Simulation summary

HSE06 predicts that Mg on Al's site next to interstitial H in alpha-Al2O3 in R-3c has a M<sub>tot</sub> (q = +2) of 2 μ_B, a M<sub>tot</sub> (q = 0) of 0 μ_B and a M<sub>tot</sub> (q = -2) of 0 μ_B.